According to DFT-r2SCAN, Sr3Pd2Al9 (Immm) has an energy above the convex hull of 67 meV/atom, an atomisation energy per atom of 3.72 eV atom⁻¹, a DOS at the Fermi level of 0.38 per eV per atom, a Sommerfeld parameter γ from the bare DOS at E_F of 12.5 mJ/(mol K²) and a density of 4.04 g/cm3.
At the PBEsol+DMFT level, monoclinic scandium titanium nitride Sc3TiN4 (P2/c, monoclinic) shows a Sommerfeld parameter γ of 3.864 mJ/(mol K²).